## Ti₄WCo₅ (P4/mmm, tetragonal)
r²SCAN + spin-orbit coupling results
magnetic anisotropy constant: 2.33 MJ/m³
magnetic anisotropy energy: 0.39 meV per magnetic atom
magnetic anisotropy field: 11 T
magnetic hardness parameter: 3.21
bound on the energy product: 57 kJ/m³
spin magnetisation: 0.53 T

## Hf₂Ti₂Al₃ (P6/mmm, hexagonal)
r²SCAN+SOC results
density of states within about 0.4 eV of the Fermi level: 0.545 states/eV per atom